First-principles data

| crystal | symmetry | system | functional | result |
|---|---|---|---|---|
| La₂Pd₆Zn | P3̄m1 | - | r²SCAN | temperature coefficient of resistivity at 300 K 0.35 % per K; resistivity ρ at T = 77 K 2.5 uOhm cm; lowest 8 nm nanowire resistivity among the three axes at 300 K 17 uOhm cm; current-weighted MFP at 300 K 19 nm; Drude relaxation time at 300 K 26 fs; electronic part of the thermal conductivity at 300 K derived from the electrical resistivity via the W–F law 57 W/m-K |
| Ti₆RhAs₂ | P6̄2m | - | r²SCAN | shortest Ti–Rh bond length 2.49 Å; shortest Ti–As bond length 2.65 Å |
| LaFeIrO₆ | P312 | - | r2SCAN+U shifted to the HSE06 gap | real part of the refractive index at 589 nm with the electric field perpendicular to c 2.55; index of refraction for c-polarized light (589 nm) 3.33 |
| YClBr₂ | C2/m | ultrathin sheet, 5-layer-thick film | HSE06+D3(BJ) | surface EA 3.17 eV |